| crystal | space group | functional | volume of the unit cell (hexagonal axes, Z = 3) [Å³] |
|---|---|---|---|
| ZnMnTe2 | R3m | r2SCAN+rVV10 | 353.9 |